Simulation summary

Task: estimate the DFT (LDA) result for L12 TiPt$_{3}$.
Answer: unit cell volume 58.44 Å³, number of atoms in the cell 4 and volume per atom 14.61 Å³

Q: What does DFT-r2SCAN give for Ag2 Cd1 Ge1 Se3 Te1 [Amm2, orthorhombic]?
A: The unit cell volume (Z = 4) is 896.3 Å³ and the volume per atom is 28.01 Å³.